Compound & Method & ΔE_v (GaN relative to P) [eV] & ΔE_c (GaN relative to P) [eV] \\
\hline
hexagonal GaN(11-20)/orthorhombic P(010) heterointerface & r²SCAN+rVV10 with HSE06 band edges & -1.64 & 1.17 \\